Computed values

Sc4Mg5 in I4/mmm by r2SCAN meta-GGA => energy above hull (E_hull) 12 meV/atom, cohesive energy (E_coh) 2.77 eV per atom, total DOS at the Fermi energy 0.62 per eV per atom, γ_bare 13.14 mJ/(mol K²), ρ_calc 2.36 g/cm3
tetragonal intermetallic ScZrRuCo(110) surface in P4mm, 4.5 Å film by PBEsol+DMFT => γ 7.228 mJ/(mol K²)
monoclinic lithium silver neptunium sulfide Li3Ag2NpS6 in C2/m by r2SCAN meta-GGA => energy above hull (E_hull) 84 meV/atom, cohesive energy (E_coh) 3.71 eV per atom, total DOS at the Fermi energy 0.24 per eV per atom, γ_bare 6.8 mJ/(mol K²), ρ_calc 4.96 g/cm3, heat of formation with spin-orbit effects included -1.012 eV per atom
tetragonal sodium silver uranium sulfide NaAg2US4 in I-4m2 by r2SCAN meta-GGA => energy above hull (E_hull) 26 meV/atom, cohesive energy (E_coh) 4.03 eV per atom, total DOS at the Fermi energy 0.08 per eV per atom, γ_bare 1.44 mJ/(mol K²), ρ_calc 6.08 g/cm3, heat of formation with spin-orbit effects included -1.026 eV per atom
orthorhombic intermetallic CoAg3Ti3Al in C222 by PBEsol+DMFT => γ 42.064 mJ/(mol K²)
monoclinic intermetallic Ag8GaAl2 in C2/m by r2SCAN meta-GGA => energy above hull (E_hull) 38 meV/atom, cohesive energy (E_coh) 3.02 eV per atom, total DOS at the Fermi energy 0.27 per eV per atom, γ_bare 7.0 mJ/(mol K²), ρ_calc 8.92 g/cm3
Sc3RhO6 in R-3 by r2SCAN meta-GGA => isochoric heat capacity CV at T = 50 K 14 J/(mol K), isochoric heat capacity CV at T = 100 K 58 J/(mol K), isochoric heat capacity CV at T = 200 K 142 J/(mol K), isochoric heat capacity CV at T = 298 K 187 J/(mol K), isochoric heat capacity CV at T = 600 K 231 J/(mol K), isochoric heat capacity CV at T = 1000 K 242 J/(mol K)
CoSeS in Pmn21 by r2SCAN meta-GGA => energy above hull (E_hull) 22 meV/atom, cohesive energy (E_coh) 3.78 eV per atom, total DOS at the Fermi energy 0.29 per eV per atom, γ_bare 2.01 mJ/(mol K²), ρ_calc 5.92 g/cm3
rhombohedral ruthenium tungsten nitride RuW2N3 in R32 by PBEsol+DMFT => γ 9.990 mJ/(mol K²)
orthorhombic magnesium technetium nitride Mg3TcN4 in Pmn2_1 by r2SCAN meta-GGA => energy above hull (E_hull) 3 meV/atom, cohesive energy (E_coh) 4.54 eV per atom, total DOS at the Fermi energy 0.30 per eV per atom, γ_bare 5.68 mJ/(mol K²), ρ_calc 3.69 g/cm3
tetragonal intermetallic Sr2CuGa7 in P-4m2 by r2SCAN meta-GGA => energy above hull (E_hull) 9 meV/atom, cohesive energy (E_coh) 3.18 eV per atom, total DOS at the Fermi energy 0.27 per eV per atom, γ_bare 6.3 mJ/(mol K²), ρ_calc 5.97 g/cm3
cubic intermetallic FeCoNiZn in F-43m by r2SCAN meta-GGA => energy above hull (E_hull) 78 meV/atom, cohesive energy (E_coh) 4.04 eV per atom, total DOS at the Fermi energy 0.19 per eV per atom, γ_bare 1.80 mJ/(mol K²), ρ_calc 8.64 g/cm3